Calculated properties

Q: What does MACE-MPA-0 (machine-learned potential) give for monoclinic BaO4 [C2/c, No. 15]?
A: The compression modulus is 51 GPa.

Q: What does r2SCAN give for rhombohedral ScHf2Fe9 [R-3m, No. 166]?
A: The compression modulus is 151 GPa.

Q: What does r2SCAN give for monoclinic Cu3P11 [Cm, No. 8]?
A: The compression modulus is 73 GPa.

Q: What does r2SCAN give for monoclinic Ca2Ni2Ga [C2/c, No. 15]?
A: The compression modulus is 66 GPa.

Q: What does r2SCAN give for orthorhombic Hf3Ni4Ge2Si2 [Immm, No. 71]?
A: The compression modulus is 180 GPa.

Q: What does r2SCAN give for Ba2MgO3 [C2/c]?
A: The compression modulus is 78 GPa.

Q: What does r2SCAN give for orthorhombic BiIn2SbO8 [Cmmm, No. 65]?
A: The compression modulus is 172 GPa.

Q: What does r2SCAN give for tetragonal Ba3Lu2O7 [I4/mmm, No. 139]?
A: The compression modulus is 102 GPa.